hybrid DFT (HSE06) run on Cu2FeSr3O6 in C2/m, monoclinic (remark: another spin order may be lower) finished: net magnetic moment = 4.00 μB per formula unit